First-principles data

When a Si interstitial (Si_i) in chalcopyrite beryllium silicon nitride [I-42d, #122] is calculated with r2SCAN with HSE06 band edges, the transition level above valence band (+1/0) is 4.34 eV and the transition level below conduction band (+1/0) is 0.53 eV.
We ran r2SCAN+U shifted to the HSE06 gap on Mn9(PO4)8 [P-1] and found that its calculated onset above band gap is 0.03 eV, its onset of direct absorption at 10 per μm is 0.55 eV, its direct absorption at 589 nm is 1.4 per μm and its efficiency of an ideal solar cell 0.5 μm thick by direct absorption is 7.6 %.